Simulation summary

r²SCAN run on tetragonal Sr2Rh4ZnGa3 (P-4m2, no. 115) finished: width of the energy range where the principal components of Re ε differ in sign = 0.00 eV, mean imaginary part of the interband dielectric function from 800 to 2500 nm = 40
r²SCAN run on monoclinic Ni2CuAl2 (C2/c, no. 15) finished: width of the energy range where the principal components of Re ε differ in sign = 0.00 eV, mean imaginary part of the interband dielectric function from 800 to 2500 nm = 41
r²SCAN run on tetragonal BaAu3Ga4 (P4/mmm, no. 123) finished: width of the energy range where the principal components of Re ε differ in sign = 0.00 eV, mean imaginary part of the interband dielectric function from 800 to 2500 nm = 37
r²SCAN run on Y2Ru3Pd (R-3m) finished: width of the energy range where the principal components of Re ε differ in sign = 0.00 eV, mean imaginary part of the interband dielectric function from 800 to 2500 nm = 58